Calculated properties

* Fr2ZnFe(CN)6 [Fm-3m]: r²SCAN shifted to the HSE06 gap onset of direct absorption at 10 per μm 6.24 eV, direct absorption at 589 nm 0.00 per μm, efficiency of an ideal solar cell 0.5 μm thick by direct absorption 0.0 %